First-principles data

LaB6 (space group Pm-3m) was studied in BEEF-vdW, where its isotropic shear modulus equals 131 GPa, its orientation-averaged Young's modulus equals 314 GPa, its polycrystalline Poisson's ratio ν equals 0.199, its single-crystal elastic constant C11 equals 469 GPa, its single-crystal elastic constant C12 equals 25.9 GPa and its single-crystal elastic constant C13 equals 25.9 GPa. Experimentally, it has a Young's modulus of 478 GPa (CaB6 type), a Poisson's ratio of 0.2, a C11 of 453 GPa and a C12 of 18.2 GPa (single crystal, 300 K, sound velocity).

Within r2SCAN meta-GGA, tetragonal ordered Cd0.6Hg0.4S (space group I-4m2, #119) (remark: without LO-TO splitting) is found to have a highest-frequency Γ mode without LO–TO splitting of 283 cm-1.

GeTe3 (space group P3m1) was studied in r2SCAN meta-GGA, where its formation energy per atom equals 0.02 eV/atom.

Within r2SCAN meta-GGA, orthorhombic B2FeRh3Ru2Sc2 (space group Pbam, #55) is found to have a Fermi-level density of states of 0.35 per eV per atom.

Ca2IrCu3Sn4 (space group P-4m2) was studied in r2SCAN meta-GGA, where its ε′(633 nm) equals -8.4 and its imaginary part of the dielectric function at 633 nm equals 10.

monoclinic O14RhSi2Sr8 (space group C2, #5) was studied in r2SCAN meta-GGA, where its bulk/shear modulus ratio equals 2.28, its longitudinal wave speed cL equals 5.53 km/s, its vt equals 2.91 km/s, its average sound velocity equals 3.26 km/s, its Debye temperature θD equals 397 K and its κ_min equals 1.1 W/(m K).

tetragonal Cu4RbS3 (space group P4/mmm, #123) was studied in PET-OMAD-S (machine-learned potential), where its incompressibility equals 49 GPa.

orthorhombic Hf5Sc3 (space group Pmm2, #25) was studied in r2SCAN meta-GGA, where its magnetic polarization J equals 0.016 T and its spin polarization at EF equals -3 %.